Computed values

C14H10N2O4PtS4 (P-1) was studied in r²SCAN+rVV10, where its theoretical least direct gap equals 0.95 eV and its theoretical band gap with spin-orbit coupling equals 0.83 eV.